Computed values

DFT-r2SCAN predicts that monoclinic Ga7Al5 [No. 12] has a minimum gallium–aluminum bond distance d_min of 2.79 angstrom and a nearest-neighbour Ga–Ga distance of 2.82 angstrom.
DFT-r2SCAN predicts that trigonal LiBa2CoH6 [No. 164] has an average Bader charge of Li of 0.85 e, an average Bader charge of Ba of 1.36 e, an average Bader charge of Co of 0.33 e and an average Bader charge of H of -0.65 e.
r2SCAN+U and HSE06 predicts that rhombohedral TiV2MoO6 [No. 146] has a max. thickness-shear k² of 31.8 %, a maximum e_31,f of 3.26 C/m2 and a largest piezoelectric energy harvesting (PEH) figure of merit of 46.6 GPa.
DFT-r2SCAN gives monoclinic Ni3Rh2B2 [No. 12] an ε′(633 nm) of -7.7 and an imaginary part of the relative permittivity at 633 nm of 21.
DFT-r2SCAN predicts that tetragonal Mn5Fe2Ni3 [No. 123] (remark: doubtful: it relaxed to a cell whose proportions differ from the given one's by over 8%) has an E_form of -0.13 eV atom⁻¹.
HSE06+SOC gives Mg0.25Zn0.75O/ZnO on In0.3125Al0.6875N(10−10) a CBO (second layer relative to the first layer) of -0.311 eV, a calculated energy gap of the first layer of 3.02 eV and a calculated energy gap of the second layer of 2.47 eV.
WC gives tetragonal MnAu2 [No. 139] (remark: doubtful) a ⟨v_F⟩ of 7.816 10⁵ m/s.
DFT-r2SCAN predicts that hexagonal CaCuGe [No. 187] has a current spin polarisation (positive for majority spin) of 0.00 %, an ω_p,min over all directions of 4.42 eV, a maximum plasma frequency over all directions of 6.53 eV, an electron mean free path–resistivity product λρ_0 of 14.9 10⁻¹⁶ Ω m², a resistivity–mean free path product along the most favorable axis of 10.2 10⁻¹⁶ Ω m² and a worst-axis ρλ product of 19.4 10⁻¹⁶ Ω m².
DFT-r2SCAN predicts that tetragonal SrAg6Ga2 [No. 123] has a lightness (L*) of 89, an a* value of 0.00, a CIE 1976 b* coordinate of 4 and a CIE 1976 a,b chroma of 4.
DFT-r2SCAN gives tetragonal CaYRh2 [No. 123] a reflectivity (450 nm) of 38 %, a reflectivity (550 nm) of 49 %, a reflectivity (633 nm) of 57 % and a reflectivity (650 nm) of 59 %.
r2SCAN with HSE06 band edges gives Al on the Si site in devitrite (Na2Ca3Si6O16) (2i site, fractional coordinates 0.11, 0.9, 0.86, growth regime where this defect forms most readily) (remark: further charges may be stable) a defect formation energy E^f for a mid-gap Fermi level of 0.82 eV.
DFT-r2SCAN predicts that tetragonal lithium calcium silicate [No. 121] has a density-of-states mass of conduction electrons of 0.51 m0, an effective density of states in the conduction band at 300 K of 9.2e+18 per cm³, an energy of the next conduction band above the lowest one of 0.54 eV, a valence-band hole effective mass of 2.8 m0, a valence band DOS mass of 2.6 m0 and a VB effective density of states at 300 K of 1.1e+20 per cm³.
DFT-HSE06 gives trigonal BaPb2Br6 [No. 162] a calculated electronic band gap of 4.07 eV.
DFT-r2SCAN predicts that a neutral La vacancy defect in triclinic La3TaO7 [No. 2] (Wyckoff position 2i (0.25, 0.47, 0.39), La-rich limit) has an unrelaxed E_form of 14.98 eV and a ΔM_tot of 1 μB.
r2SCAN shifted to the HSE06 gap predicts that low-temperature magnesium nickel hydride has a calculated blueshift of the absorption onset from the bandgap of 0.27 eV, a direct absorption edge (α = 10 μm⁻¹) of 3.19 eV, a direct absorption coefficient at 589 nm of 0.00 per μm and a η_max of an ideal 0.5 μm thick solar cell (direct transitions only) of 6.8 %.
DFT-r2SCAN gives orthorhombic Sr3Pt5In6 [No. 59] a D(E_F) with spin-orbit interaction of 0.48 per eV per atom.